DFT results

* Ti6V6Mn2Cu (Fmmm): HISS (remark: doubtful: it includes the strain energy of another functional's geometry) mixing enthalpy with respect to I4/mmm Ti2V2Mn and I4/mmm Ti2V2Cu 24.09 meV/atom